Simulation summary

When rhombohedral magnesium hafnate in #161 is calculated with r²SCAN (remark: signs depend on the cell's orientation), the piezoelectric constant e15 is 0.62 C/m², the piezoelectric constant e22 is 0.35 C/m², the piezoelectric constant e31 is -0.68 C/m² and the piezoelectric constant e33 is -0.35 C/m².